Crystal & Space group & System & Theory & Bandgap calculated with spin–orbit coupling (SOC) [eV] & measured \\
\hline
Ge1 O16 Pb7 & Immm, no. 71 & - & DFT-HSE06 & 0.20 & - \\
SrPt2Zn & R-3m & - & DFT-r2SCAN & 0.00 & - \\
In$_{2.167}$Sc$_{3.833}$WO$_{12}$ & R$\bar{3}$, no. 148 & disordered solid solution & DFT-HSE06 & 4.49 & - \\
Np1 Rh3 & Pm$\bar{3}$m, no. 221 & - & DFT-r2SCAN & 0.00 & band gap 0 eV (a metal, no gap) \\